crystal; space group; theory; shear modulus [GPa]; Young's modulus [GPa]
ZrNi4Sn; F-43m; DFT (r2SCAN); 71; 187